DFT results

We ran r2SCAN on cubic Nb3Sn (-3% isotropic strain within the (110) plane) and found that its E_strained − E_unstrained is 20.41 meV atom⁻¹ and its mean in-plane stress (negative in compression) is -7.721 GPa.
We ran r2SCAN+U+rVV10 on Tl2SrCrCl6 in P-1 and found that its hole effective mass perpendicular to the ab plane is 1.1 m₀, its hole effective mass mh* at 3° to the [1−10] axis is 19 m₀ and its hole effective mass mh* at 3° to the [110] axis is 33 m₀.
When Ni2RuRh3 in Fddd is calculated with r2SCAN, the zz component of the Ni electric-field-gradient tensor in its principal axis system is 0.94 ×10²¹ V/m², the EFG asymmetry (Ni) is 0.79, the absolute value of eQV_zz/h at the nickel nucleus is 3.67 MHz and the highest ν_NQR(Ni) is 2.02 MHz.
When NiZnGa in Amm2 is calculated with r2SCAN, the free-carrier plasma energy without interband screening is 6.26 eV, the minimum Drude plasma frequency over polarization directions is 5.23 eV, the lowest plasmon energy is 14.06 eV, the localized surface plasmon resonance quality factor −ε1/ε2 at 633 nm is 0.27, the solar absorptance of an opaque sample is 39 % and the visible light transmittance of a 10 nm film is 45 %.
We ran r2SCAN on Ca2ZrRh3 in Cmmm and found that its ε2 at 0.5 eV excluding the intraband (Drude) term is 45, its ε2 at 0.75 eV excluding the intraband (Drude) term is 36, its ε2 at 1 eV excluding the intraband (Drude) term is 32, its ε2 at 1.25 eV excluding the intraband (Drude) term is 23, its ε2 at 1.5 eV excluding the intraband (Drude) term is 16 and its ε2 at 2 eV excluding the intraband (Drude) term is 11.
We ran PBEsol on Ni3Cu in C2/m and found that its min. internuclear distance is 2.443 Å.
When MgGa2GeN4 in Pm is calculated with r2SCAN, the cell volume per atom is 11.6 Å³ per atom.
We ran r2SCAN on Ag2GeTeO6 in P-31c (T/K = 300) and found that its κL along a in a single 100 nm grain is 2.6 W m⁻¹ K⁻¹, its κL ∥ b (within one 100 nm grain) is 2.6 W m⁻¹ K⁻¹ and its grain-interior phonon thermal conductivity parallel to c at 100 nm grain size is 0.86 W m⁻¹ K⁻¹.
When the (012) surface of Ti3W in P21/m (ending in Ti3W over Ti3W) is calculated with r2SCAN, the surface formation energy is 2.16 J/m2.
We ran r2SCAN on AgNpTiS4 in Imma and found that its net magnetization is 0.57 μ_B/atom.
Experimentally, MgS (NaCl type, Fm-3m) has a zone-centre LO phonon of 430 cm⁻¹. We ran r2SCAN on MgS in R3m and found that its phonon cutoff frequency is 434 cm^-1, its highest zone-center longitudinal optical phonon frequency is 434 cm^-1, its average phonon frequency is 249 cm^-1, its Debye temperature from the first moment of the phonon density of states is 478 K, its largest gap in the vibrational density of states (VDOS) is 19 cm^-1 and its E_ZPE is 46.3 meV atom⁻¹.
When Hf5C4N in R-3m is calculated with r2SCAN, harmonic, the upper limit of the r2SCAN phonon spectrum is 707 cm^-1, the r2SCAN minimum phonon frequency ω_min over cell-doubling modes (< 0 if imaginary) is 45 cm^-1 and the upper bound of the lowest-frequency phonon gap divided by its lower bound (r²SCAN calculation, 1 without a gap) is 1.503.
When Ba4BiAsI2 in P2/m is calculated with HSE06, the theoretical smallest direct band-gap energy Eg,dir is 1.31 eV, the theoretical E_gap with SO coupling is 0.97 eV and the theoretical smallest direct gap including spin–orbit coupling (SOC) is 0.97 eV.
We ran r2SCAN on Sr3Pd8Ag in R3m and found that its average net Bader charge per Sr atom is 1.35 e, its average net Bader charge per Pd atom is -0.51 e and its average net Bader charge per Ag atom is 0.01 e.
When antisite Ge on the Al sublattice in Sr2AlGeP in P21/m is calculated with r2SCAN+rVV10 with HSE06 band edges, the (+/0) defect level above the top of the valence band is 0.47 eV and the (+/0) defect level below the bottom of the conduction band is 0.21 eV.
We ran HSE06 on C18H12Cl3OP in P-1 and found that its theoretical smallest direct band-gap energy Eg,dir is 4.50 eV and its theoretical E_gap with SO coupling is 4.48 eV.
We ran r2SCAN on Ni2PdPt8 in C2/m and found that its density of states at the Fermi level with spin-orbit coupling is 1.03 per eV per atom.
When HgBeTe2 in Pna21 is calculated with r2SCAN+rVV10, the u_rms(Te) along a at 298 K is 0.110 Å, the b-axis RMS displacement of Te at 298 K is 0.107 Å and the u_rms of Te along c at 298 K is 0.104 Å.
We ran r2SCAN on the (100) surface of CrRu6Al5 in Cmmm (ending in CrRu6Al5 over CrRu6Al5) and found that its isotropic part of the surface stress tensor (positive for tension) is 3.2 N/m.
We ran HSE06 on WAg5 in R32 (remark: without LO-TO splitting) and found that its highest phonon wavenumber at q = 0 (without LO–TO splitting) is 168 cm^-1.
We ran r2SCAN on Pr2ThS5 in Pnma (T/K = 600) and found that its upper cut-off frequency enclosing 50% of the integrated spectral thermal conductivity κ(ω) is 40 cm^-1 and its upper cut-off frequency enclosing 90% of the integrated spectral thermal conductivity κ(ω) is 100 cm^-1.
We ran MVS on Co3Ag2Cu2 in Cm (pressure: 15 GPa) and found that its net magnetization is 0.76 μ_B/atom.
When CaTcO4 in I41/a is calculated with r2SCAN, the net magnetization is 0.00 μ_B/atom.
We ran HSE06 on PtNbMoS6 in P3m1 and found that its D(E) averaged from about 0.2 eV below to about 0.2 eV above EF is 0.233 states/eV per atom.
When the TiGe2(111)/Cu2SiS3(010) contact is calculated with r2SCAN+rVV10 with HSE06 band edges (remark: this method failed a lab check: a barrier's change between two metals on one substrate), the electron injection barrier is 1.69 eV and the hole injection barrier is 0.81 eV.
When Cu3SiO4 in I-42m is calculated with r2SCAN, the ε2 at 0.5 eV excluding the intraband (Drude) term is 11, the ε2 at 0.75 eV excluding the intraband (Drude) term is 5.1, the ε2 at 1 eV excluding the intraband (Drude) term is 2.2, the ε2 at 1.25 eV excluding the intraband (Drude) term is 2.0 and the ε2 at 1.5 eV excluding the intraband (Drude) term is 1.7.
We ran r2SCAN with HSE06 band edges on a vacant Ta site in AlTaO4 in I41md (remark: further charges may be stable) and found that its FWHM at room temperature of the luminescence from hole capture by a centre of charge -4 is 0.65 eV.
When Zr3AsSe3 in I4132 is calculated with HSE06, the theoretical smallest direct band-gap energy Eg,dir is 0.39 eV, the theoretical E_gap with SO coupling is 0.08 eV and the theoretical smallest direct gap including spin–orbit coupling (SOC) is 0.39 eV.
When SrCoO3 in C2/c is calculated with r2SCAN+U (remark: elastically unstable), the elastic stiffness C44 is -5.6 GPa, the elastic stiffness C55 is 37.5 GPa, the elastic stiffness C66 is 57.8 GPa, the elastic stiffness C15 is 18.6 GPa, the elastic stiffness C25 is 7.8 GPa and the elastic stiffness C35 is 10.5 GPa.
When the Cd self-interstitial in ordered Cd0.75Zn0.25S in P-43m is calculated with r2SCAN with HSE06 band edges (remark: further charges may be stable), the (2+/0) defect level above the top of the valence band is 2.05 eV and the (2+/0) defect level below the bottom of the conduction band is 0.28 eV.
We ran r2SCAN on CuMnS2 in Pmma and found that its real part ε1 of the complex permittivity for 633 nm light is 2.6 and its imaginary dielectric function ε2(633 nm) is 5.8.
When the Ta-Y pair (Ta(Hf)–Y(Hf)) in HfO2 in Pca21 is calculated with HSE06, the metastable (−/2−) defect level above the top of the valence band is 5.41 eV and the metastable (−/2−) defect level below the bottom of the conduction band is 0.68 eV.